Calculated properties

With r2SCAN, we obtain for luzonite Ga3AlAs4 (P-43m) a phonon-induced slope of Eg(T) at 300 K without thermal expansion of -0.29 meV/K, an explicit (electron-phonon) part of the zero-point shift of Eg of -43 meV and a phonon-induced band gap shift at 300 K (fixed lattice, including zero-point motion) of -104 meV.
With r²SCAN+U+rVV10, we obtain for RbCuCoCl4 (P21/m) a hole effective mass along the b axis of 3.2 m₀ and a hole effective mass at 2 degrees from the crystallographic a direction of 42 m₀.
Calculations on ZrFeAl4 (Pmma) with r2SCAN (remark: metallic, and in good metals electrons carry most of the heat) yield a B/G of 1.58, a P-wave velocity VP of 6.85 km/s, a shear-wave speed cs of 4.02 km/s, a Debye sound velocity vD of 4.45 km/s, a θD of 528 K and a minimum lattice thermal conductivity κ_min of 1.3 W/(m K).
With r2SCAN, we obtain for LiFe6Ge5 (R-3m) a Re(ε) at 633 nm of 3.6 and an optical dielectric constant (imaginary part, 633 nm) of 23.
With PBEsol+SOC, we obtain for BaYCo2O5 (P4/mmm) (spins ferromagnetic) a net magnetization of 0.47 μB per atom.
With r²SCAN shifted to the HSE06 gap+SOC, we obtain for CsInPo2 (I4/mcm) a calculated absorption edge offset above Eg of 0.45 eV, an energy at which direct absorption first reaches 10 per micrometre of 1.69 eV, an α_dir(589 nm) of 25 per μm and an ideal solar cell efficiency for a 0.5 μm thick absorber with direct absorption only of 18.2 %.
With r²SCAN+rVV10, we obtain for Ca2MnTe3 (Cmcm) a Mn-site Vzz of 2.13 ×10²¹ V/m², a manganese electric field gradient (EFG) asymmetry parameter of 0.45, a magnitude of e²qQ/h at the Mn site of 17.0 MHz and a maximum manganese nuclear quadrupole resonance (NQR) frequency of 4.92 MHz.
Calculations on C8H10N4NiO6 (P21/c) with r²SCAN+rVV10 yield an E_above_hull of 164 meV atom⁻¹, a cohesive energy Ec of 4.87 eV/atom and a density of 2.08 g cm⁻³.
With HSE06, we obtain for TaRh2Al (P4/mmm) a calculated bandgap energy of 0.00 eV.
With r2SCAN, we obtain for MgRh2Ge (Fm-3m) a shear modulus of 79.5 GPa, an elastic modulus (E) of 208 GPa, a ν of 0.31, a density of 9.07 g cm⁻³, an inverse volume compressibility of 183 GPa and a Ranganathan–Ostoja-Starzewski anisotropy index of 0.01.
Calculations on electrons in Mg3TeO6 (R-3) with HSE06+SOC yield a thermopower at 300 K for a doping level of 1e+18 cm⁻³ of -385 uV/K, a thermopower at 300 K for a doping level of 1e+19 cm⁻³ of -196 uV/K and a thermopower at 300 K for a doping level of 1e+20 cm⁻³ of -60 uV/K.
With r²SCAN+SOC, we obtain for α-WCl6 a valence-band spin-splitting energy of 0.00 meV, a coefficient α of the SOC-induced valence-band spin splitting of 0.00 eV Å, a conduction-band spin splitting Δc of 0.00 meV and a conduction-band spin-splitting constant α of 0.00 eV Å.
Calculations on the (110) surface of Mg2Nb2O7 (C2/m) (terminated by O over O and Mg) with r2SCAN yield a perpendicular relaxation of the outermost oxygen atoms away from the slab's central plane of -0.03 angstrom.
Calculations on YInCO (R-3m) with B1WC yield a calculated direct band gap of 1.292 eV.
Calculations on BaRh2Si9 (C2/c) with HSE06+SOC yield an intrinsic Seebeck coefficient at 300 K of 219 uV/K, an intrinsic Seebeck coefficient at 600 K of 127 uV/K and an intrinsic Seebeck coefficient at 900 K of 79 uV/K.
With PET-MAD-S 1.6 (machine-learned potential), we obtain for In3Al5P6Sb2 (R3m) a lowest ω_opt(Γ) (< 0 if imaginary) of 28.24 cm-1, a κl,avg (300 K) of 15.31 W/(m K), a phonon thermal conductivity κph in the plane normal to c at 300 K of 20.21 W/(m K), a κph ∥ c at 300 K of 5.500 W/(m K) and a lattice thermal conductivity (κxx + κyy + κzz)/3 at 300 K with one isotope per element of 15.37 W/(m K).